Formula, Symmetry, System, Theory, Remark, Result, observed
monoclinic TaLaO4(001) surface, P2_1/c, 11.5 Å thin film, DFT (PBEsol), -, surface energy γ 0.95 J/m², -
ordered Hf0.5Ti0.5Pt2Zn(113) surface, P4/mmm, -, r2SCAN meta-GGA, -, WF 4.53 eV, -
TlFePuO6, C2/c, -, r2SCAN+U, -, thallium 6s occupation number per atom 0.8; normalized first moment of the occupied Tl 6s projected density of states about the VBM -5.56 eV; thallium 6p occupation number per atom 0.6; normalized first moment of the occupied Tl 6p projected density of states about the VBM -3.64 eV; iron 3d occupation number per atom 5.6; normalized first moment of the occupied Fe 3d projected density of states about the VBM -5.82 eV, -
BePo, F-43m, -, HSE06+D3, -, calculated smallest direct gap 2.87 eV; calculated band gap with SOC 1.22 eV; density 7.67 g/cc, density = 7.3 g/cm³ (sphalerite)
Cu2Ge, P-62m, -, HSE06 hybrid DFT, -, DOS near EF (about ±0.2 eV) 0.225 states/eV per atom, -
W3TaHf4Si4, I-42m, -1.5% (001) biaxial strain, r2SCAN meta-GGA, without LO-TO splitting, top zone-centre optical mode 385 1/cm, -
CaBa5, C2/m, -, r2SCAN meta-GGA, -, Fermi-level DOS projected onto Ba 5d orbitals (per eV per Ba atom) 0.59; Fermi-level DOS projected onto Ca 3d orbitals (per eV per Ca atom) 0.35, -
La4PoTe3, Pm-3m, -, DFT (PBEsol), -, formation energy -1.51 eV per atom, -